Computed values

Task: estimate the r2SCAN result for SrAuGe (P-6m2, No. 187).
Answer: reflectance (λ = 450 nm) 53 %, reflectance (λ = 550 nm) 50 %, reflectance (λ = 633 nm) 51 % and reflectance (λ = 650 nm) 51 %